Simulation summary

compound, space group, functional, result, experiment
tetragonal PbTiO₃, -, DFT-r2SCAN, mean ε_∞ 5.90; average total dielectric constant (electronic + ionic) 38.9; mean polar optical phonon energy 65 meV; average phonon energy ⟨ħω⟩ 39 meV, "electronic permittivity 7 (300 K), static permittivity 200 (ceramic, approximate)"
Nb2Ru3Ge2, R3m, DFT-r2SCAN, mean ε_∞ 27.46, -
IrGeP, Pmn21, DFT-r2SCAN, mean ε_∞ 19.80, -
Ag₂CuPSe₄, I4̄, DFT-r2SCAN, mean ε_∞ 10.21, -